Crystal & Space group & System & Method & Remark & Result \\
\hline
CaBa$_{2}$C$_{6}$O$_{6}$N$_{6}$ & R$\bar{3}$ & lithium-on-calcium substitution & r2SCAN with HSE06 band edges & further charges may be stable & number of unpaired electrons (q = 0) 1; number of unpaired electrons (q = -1) 0.00 \\
In$_{5}$N$_{2}$As$_{3}$ & Imm2 & tin-on-arsenic substitution (site 1 of 2), 1/9 substitution & r2SCAN & - & a 3.916 Å; lattice constant b 20.61 Å; lattice constant c 5.618 Å; average of the 4 shortest interatomic distances from the doping site 2.747 Å; per-atom volume change ΔV/V$_{0}$ 1.206 % \\
SnNb$_{2}$O$_{6}$ (100) [C2/c]/MoS$_{2}$ (0001) [P6$_{3}$/mmc] heterostructure & - & - & r2SCAN+rVV10 with HSE06 band edges & - & valence-band edge of SnNb$_{2}$O$_{6}$ above that of MoS$_{2}$ 0.0598 eV; conduction-band edge of SnNb$_{2}$O$_{6}$ above that of MoS$_{2}$ 1.09 eV \\
SbAsS$_{3}$ & Pnma & - & r2SCAN+rVV10 & - & m$_{e}$* along b 0.23 m_e; m$_{e}$* along c 0.62 m_e; a-axis electron effective mass 0.65 m_e \\
ordered IrSn$_{0.25}$Si$_{0.75}$ & Pm & - & r2SCAN & - & mean atomic volume 16 A^3/atom \\
Nb$_{19}$Ge$_{5}$ & P$\bar{3}$ & - & r2SCAN & - & ΔE$_{f}$ -0.3 eV/atom \\
ScF3 & R-3c & - & r2SCAN shifted to the HSE06 gap & - & direct optical absorption onset E$_{onset}$ at 1 μm⁻¹ 9.30 eV; calculated absorption threshold measured from the band-gap energy 0.40 eV; direct optical absorption onset E$_{onset}$ at 10 μm⁻¹ 9.36 eV; linear absorption coefficient (direct transitions, 589 nm) 0.00 per μm; ideal solar conversion efficiency of a 0.5 micron thick PV cell without phonon-assisted absorption 0.0 % \\
BiSb$_{3}$STe$_{5}$ & Pm & [001] axis strained uniaxially by -1.2% & SevenNet-0+D3(BJ) (machine-learned potential) & without LO-TO splitting & maximum zone-center phonon frequency (no LO-TO splitting) 172 cm-1 \\